DFT results

- δ-Al3Ni2, (11-20) slab, 6.0 Å thick film: r2SCAN+rVV10 E_surf 2.06 J/m²
- Ge2As2S7 (Pc), (100) surface: DFT-r2SCAN E_surf 0.01 J/m²
- hexagonal La2RhSi3 (P6/mmm, #191), (11-21) slab: DFT-r2SCAN E_surf 1.30 J/m²
- orthorhombic Li3Cu13 (Amm2, #38), (111) slab: DFT-r2SCAN E_surf 1.31 J/m²
- trigonal Li24CuZn7P4 (P3m1, #156), (0001) slab: DFT-r2SCAN E_surf 0.54 J/m²
- green phase Y-211, (100) slab, top layer YO2, then BaO: DFT-r2SCAN E_surf 1.26 J/m²
- orthorhombic Pd3Te2 (Cmcm, #63), (100) slab, top layer Pd3Te2, then Pd3Te2: DFT-r2SCAN E_surf 0.58 J/m²
- tetragonal Sr2Ca2As2O (I4/mmm, #139), (116) slab, top layer half a layer of Ca, then As: r2SCAN+rVV10 E_surf 1.15 J/m²
- As2Te2O9 (R-3c), (01-12) surface: DFT-r2SCAN E_surf 0.68 J/m²
- tetragonal Cd2SSe (I-42d, #122), (110) slab, 6.3 Å thick film: DFT-HSE06 E_surf 0.38 J/m²
- tetragonal SrCa2PbSe3S (P4/mmm, #123), (001) slab: DFT-r2SCAN E_surf 0.37 J/m²
- hexagonal Zr5CdPb3 (P63/mcm, #193), (10-10) slab: DFT-r2SCAN E_surf 1.22 J/m²
- monoclinic Rb2CuZnSiAs3 (Pm, #6), (10-1) slab: r2SCAN+rVV10 (remark: may be polar) E_surf 0.48 J/m²
- hexagonal MnFeAl (P63/mmc, #194), (10-10) slab: DFT-r2SCAN (remark: perhaps lowered by a distortion) E_surf 2.28 J/m²
- Y5AuTe4 (I4/m), (100) surface: r2SCAN+rVV10 E_surf 0.89 J/m²
- monoclinic CdGePAs (Cc, #9), (010) slab, 16.5 Å thick film: SevenNet-0 (machine-learned potential) E_surf 0.46 J/m²
- CaCu5-type lanthanum pentanickel (P6/mmm, #191), (21-30) slab: DFT-r2SCAN E_surf 1.91 J/m²
- trigonal HfTi2C2 (P-3m1, #164), (01-13) slab: DFT-r2SCAN E_surf 2.01 J/m²
- Sc2Ni3Be (R-3m), (10-11) surface, no spin: DFT-r2SCAN E_surf 1.98 J/m²
- tetragonal Sc2AuGa2 (P4/mbm, #127), (100) slab, top layer half a layer of Au, then Ga: DFT-r2SCAN E_surf 1.60 J/m²
- Zn4Zr3TiN8 (P3m1), (01-11) surface: DFT-PBEsol E_surf 1.36 J/m²
- YZr2B6 (P6/mmm), (10-12) surface: DFT-r2SCAN E_surf 2.87 J/m²
- trigonal SrGeTeO6 (P312, #149), (11-22) slab, top layer O, then 2 O: DFT-r2SCAN E_surf 1.04 J/m²
- triclinic Ag3ZnIn (P-1, #2), (11-1) slab: DFT-r2SCAN E_surf 0.79 J/m²
- Sc7N9 (P4/mmm), (001) surface: DFT-r2SCAN E_surf 0.17 J/m²
- rhombohedral HfZrCu6 (R-3, #148), (11-20) slab, 7.4 Å thick film: r2SCAN+D3(BJ)-ATM (remark: doubtful: it includes the strain energy of another functional's geometry) E_surf 2.09 J/m²
- RbCuTe3 (P21/c), (10-2) surface: r2SCAN+rVV10 E_surf 0.25 J/m²
- trigonal Ba4Ir2O9 (P-3m1, #164), (0001) slab, top layer half a layer of Ba, then BaO3: DFT-r2SCAN E_surf 0.72 J/m²
- Ag2CdZn (P4/mmm), (101) surface: DFT-r2SCAN E_surf 0.96 J/m²
- FeNF2 (C2/m), (401) surface, ending in F over Fe: r2SCAN+U+rVV10 E_surf 0.18 J/m²
- monoclinic LaZnAl (C2/m, #12), (100) slab, 7.6 Å thick film: r2SCAN+SOC (remark: doubtful: it includes the strain energy of another functional's geometry) E_surf 1.26 J/m²
- monoclinic MgAl3NOF12 (Cm, #8), (110) slab: r2SCAN+rVV10 (remark: may be polar) E_surf 1.15 J/m²